First-principles data

When C$_8$H$_{26}$Ga$_2$N$_4$ in P$\bar{1}$ is calculated with rVV10, the volume of the conventional unit cell is 332.3 Å³ and the number of atoms in the cell is 40.
We ran PBEsol on Na7Co2O6 in C2/c and found that its cell volume V (60 atoms) is 844.8 Å³ and its volume per atom is 14.08 Å³.
We ran PBEsol on HgCd3S2Se2 in P3m1 and found that its unit cell volume is 213.3 Å³ and its number of atoms in the cell is 8.
When ZrSnO$_3$ in R$\bar{3}$c is calculated with r²SCAN+rVV10, the unit cell volume (hexagonal axes, Z = 6) is 412.8 Å³ and the volume per atom is 13.76 Å³.
When NaTlOsF$_6$ in P312 is calculated with r2SCAN, the cell volume (9 atoms) is 164.6 Å³.
We ran r²SCAN+D3(BJ) on CaBeP$_2$Te$_3$Se$_3$ in P1 and found that its cell volume V (Z = 1) is 284.9 Å³ and its volume per atom is 28.49 Å³.
We ran SevenNet-l3i5 (machine-learned potential) on ordered Sc$_{0.5}$In$_{0.5}$N in P3m1 and found that its unit cell volume is 61.10 Å³ and its number of atoms in the cell is 4.
We ran SevenNet-l3i5+D3(BJ) (machine-learned potential) on Cs2PdS2 in Immm and found that its conventional cell volume (10 atoms) is 288.1 Å³ and its volume per atom is 28.81 Å³.
When half-Heusler YPdBi in F-43m is calculated with revPBE, the cell volume V is 310.1 Å³ and the number of formula units Z is 4.
When VCr2SiB4 in Pmmm is calculated with PBE, the unit cell volume (8 atoms) is 68.08 Å³ and the volume per atom is 8.510 Å³.
We ran HSEsol on La3In4Ge2 in C2/m and found that its cell volume is 479.4 Å³, its number of atoms in the cell is 18 and its volume per atom is 26.64 Å³.
We ran r2SCAN on Fe$_{10}$N$_9$ in P$\bar{4}$m2 and found that its volume of the unit cell is 209.0 Å³ and its number of atoms in the cell is 19.
When MgZr5In3 in P63/mcm is calculated with r2SCAN, the unit cell volume (Z = 2) is 399.2 Å³.
When zincblende GaSb in F$\bar{4}$3m is calculated with revPBE, the volume of the conventional unit cell is 245.2 Å³ and the number of formula units Z is 4.
We ran PBEsol on Zr$_3$TiO$_8$ in P$\bar{4}$3m and found that its unit-cell volume is 129.3 Å³ and its number of formula units Z is 1.
We ran SevenNet-0 (machine-learned potential) on Na$_2$In in I4/mcm and found that its conventional cell volume is 388.6 Å³ and its number of formula units Z is 4.